First-principles data

r2SCAN meta-GGA gives CuPtW (P4/nmm) (+1% biaxial strain parallel to (110)) a lattice strain Δd/d0 of the (110) planes of -1.202 %. r2SCAN meta-GGA gives sigma-phase AlTa2 (+3.6% biaxial strain parallel to (110)) a lattice strain Δd/d0 of the (110) planes of -2.467 %.